First-principles data

compound  space group  theory  result
HfTiW  #74  r2SCAN  heat of formation 0.02 eV atom⁻¹
AgPb(BF₄)F₂  #1  r²SCAN+rVV10  electron effective mass me* at 15° from a 0.94 m_e; me* (7° from [11−1]) 1.1 m_e; effective mass of electrons at an angle of 16° to the crystallographic b axis 1.8 m_e